Simulation summary

crystal; space group; method; result
SrCaNi4Ge2; P-6m2; r2SCAN; "elastic tensor component C11 204 GPa; elastic tensor component C12 80.5 GPa; elastic tensor component C13 24.7 GPa; elastic tensor component C33 116 GPa; elastic tensor component C44 17.4 GPa"
Al(100)/AgLaOS(001) stack, lattice match 2; -; r²SCAN+rVV10; "minimum atom–atom distance between film and substrate 2.62 Å; interface dipole potential 0.631 eV"
AlN; F-43m; r2SCAN; "Fröhlich α for holes 1.8; dimensionless Fröhlich coupling strength for conduction electrons 0.75"
Rb2WF7; Pmn21; r²SCAN+U shifted to the HSE06 gap; "index of refraction for a-polarized light (589 nm) 1.53; n_b(589 nm) 1.54; RI at 589 nm (along c) 1.52"